Simulation summary

trigonal CrWN2 (P-3m1)
functional: SevenNet-l3i5 (machine-learned potential)
unit cell volume: 36.76 Å³
number of atoms in the cell: 4